Computed values

Nb4Au3 [P6/mmm] by HSE06 → volume 18 Å³ per atom
ordered Hf0.5Zr0.5O2 [Cmmm], Cr on the Zr site, growth conditions giving the lowest defect formation energy by r2SCAN with HSE06 band edges → formation energy with Fermi level at valence band top (charge 0) 1.10 eV, formation energy with Fermi level at valence band top (charge -1) 2.75 eV, formation energy with Fermi level at valence band top (charge -2) 7.45 eV